First-principles data

sodium calcium hafnium telluride (Na2CaHfTe4) (P2/m, No. 10), under biaxial strain of -1.6% in the (001) plane
functional: r²SCAN
lowest zone-center optical phonon frequency (negative if imaginary): 50.43 cm⁻¹

hafnium zirconium molybdenum nitride (HfZrMo2N4) (P2/m, No. 10)
functional: GGA-PBEsol
lowest zone-center optical phonon frequency (negative if imaginary): 134.8 cm⁻¹

Zr-Re-Rh compound Zr2ReRh (P4/mmm, No. 123), lattice fixed to that of Zr2FeRh
functional: GGA-PBEsol
lowest zone-center optical phonon frequency (negative if imaginary): 133.8 cm⁻¹

barium iridium telluride (BaIrTe) (P-6m2, No. 187)
functional: PET-OMat-S (machine-learned potential)
lowest zone-center optical phonon frequency (negative if imaginary): 25.95 cm⁻¹

hafnium cobalt germanide (Hf2CoGe2) (P4/mbm, No. 127)
functional: MACE-MPA-0 (machine-learned potential)
lowest zone-center optical phonon frequency (negative if imaginary): 45.94 cm⁻¹

Y-Pt-In compound YPt4In (F-43m, No. 216)
functional: PET-OMat-S (machine-learned potential)
lowest zone-center optical phonon frequency (negative if imaginary): -29.21 cm⁻¹

magnesium beryllium sulfide (Mg3BeS4) (R-3m, No. 166)
functional: optPBE-vdW
lowest zone-center optical phonon frequency (negative if imaginary): -226.6 cm⁻¹

tin zirconium chloride (SnZrCl6) (R-3, No. 148)
functional: GGA-PBEsol
lowest zone-center optical phonon frequency (negative if imaginary): 52.24 cm⁻¹
orientationally averaged electronic relative permittivity εr,∞: 4.824
polarization-averaged long-wavelength refractive index: 2.196

As4Se5 (P21/m), at 1.5 GPa
functional: r2SCAN+D3(BJ)
lowest zone-center optical phonon frequency (negative if imaginary): 23.80 cm⁻¹

Ni6BSn2 (Fm-3m, No. 225)
functional: GAM
lowest zone-center optical phonon frequency (negative if imaginary): 95.94 cm⁻¹

YScSb (P4/nmm)
functional: HSEsol
lowest zone-center optical phonon frequency (negative if imaginary): 88.81 cm⁻¹

Cd2SiO4 (I4/mmm), on the lattice of Sr2SiO4
functional: HSE
lowest zone-center optical phonon frequency (negative if imaginary): -65.29 cm⁻¹